DFT results

* F5SnTl [P4/m, tetragonal]: HSE computed bandgap 4.93 eV
* AsBGaSb [R3m, rhombohedral], +1.6% equibiaxial strain in (0001): GGA-PBEsol volume per atom 20.8 Å^3/atom
* TiAs [P63/mmc]: rev-vdW-DF2 volume per atom 17.2 Å^3/atom
* MgSiO3 (magnesium metasilicate) [R32, rhombohedral], uniaxially strained by -1.2% along [1-100]: GGA-PBE average electron effective mass 0.38 m_e
* F7GeLu [P2_1/c, monoclinic]: r²SCAN formation energy per atom -3.44 eV atom⁻¹
* CLi2P2 [I4/mmm, tetragonal]: PET-OMat-S (machine-learned potential) compression modulus 21 GPa
* CaHNbO4 [P2_1, monoclinic]: r²SCAN net spin moment 0.00 μB/atom
* As4BaPd3 [P6/mmm, hexagonal]: r²SCAN net spin moment 0.00 μB/atom